r2SCAN+rVV10 with the gap of HSE06, with independent particles run on orthorhombic AlCdSbS (Pmn2₁) finished: extinction coefficient κ of the film at a wavelength of 633 nm = 0.04, film n at 633 nm = 3.04
r2SCAN with the gap of HSE06, with independent particles run on monoclinic Ta₄Au₂O₁₁ (Cc) finished: extinction coefficient κ of the film at a wavelength of 633 nm = 0.00, film n at 633 nm = 2.44